Computed values

| crystal | space group | system | functional | result |
|---|---|---|---|---|
| ClF4NO | No. 108 | under 3 GPa pressure | r2SCAN+D3(BJ) | lowest zone-centre optic mode frequency (negative when imaginary) 70.64 cm^-1 |
| AsGa3N2 | No. 156 | biaxially strained by +1% in the (10-10) plane | GGA-PBEsol | lowest zone-centre optic mode frequency (negative when imaginary) 33.85 cm^-1 |
| F6RbTa | No. 225 | uniaxially strained by +1% along [001] | GGA-PBEsol | lowest zone-centre optic mode frequency (negative when imaginary) 18.64 cm^-1; orientationally averaged electronic relative permittivity εr,∞ 1.702; orientationally averaged refractive index in the long-wavelength limit 1.305; birefringence n∥ − n⊥ relative to the optic axis -0.002 |
| GaIn2P3Y6 | No. 12 | biaxially strained by +0.5% in the (010) plane | PET-OMat-S (machine-learned potential) | lowest zone-centre optic mode frequency (negative when imaginary) 45.53 cm^-1 |
| FeRu3Ga12 | Amm2 | +2.4% biaxial strain in the (001) plane | r²SCAN | lowest zone-centre optic mode frequency (negative when imaginary) 63.69 cm^-1 |
| paraelectric Al2BaO4 | - | uniaxially strained by +1.5% along [1-100] | GGA-PBEsol | lowest zone-centre optic mode frequency (negative when imaginary) 19.39 cm^-1 |
| orthorhombic O3SrZr | No. 62 | biaxially strained by +1% in the (001) plane | r²SCAN | lowest zone-centre optic mode frequency (negative when imaginary) 93.53 cm^-1; orientationally averaged electronic relative permittivity εr,∞ 4.246; orientationally averaged refractive index in the long-wavelength limit 2.061 |
| La2Pd2O5 | P42/m | +1.5% shear strain between [001] and [110] | r²SCAN | lowest zone-centre optic mode frequency (negative when imaginary) 97.37 cm^-1; orientationally averaged electronic relative permittivity εr,∞ 6.573; orientationally averaged refractive index in the long-wavelength limit 2.564 |